With HSE06 hybrid DFT, we obtain for Sm$_3$Si$_2$O$_6$Cl$_5$ in C2/m, no. 12 (remark: 4f levels left out) a computed least direct gap of 6.14 eV.

With HSE06 hybrid DFT, we obtain for H vacancy in Ba(ClO3)2·H2O in C2/c a transition level above valence band (+1/0) of 1.22 eV, a transition level below conduction band (+1/0) of 5.88 eV, a transition level above valence band (0/-1) of 3.02 eV and a transition level below conduction band (0/-1) of 4.08 eV.

With HSE06 hybrid DFT, we obtain for LiAgAlGaS$_4$ in I$\bar{4}$, no. 82 a lattice constant a of 5.665 Å, a lattice constant c of 10.36 Å, a density of 3.395 g/cm³ and a mean distance to the nearest neighbour of 2.325 Å.

With r2SCAN+rVV10, we obtain for a-SiBO$_x$N$_y$ (Si:B = 52:48, O:N = 79:21) (remark: a learned potential made the glass) a longitudinal speed of sound of 5.75 km/s and a transverse speed of sound of 3.30 km/s.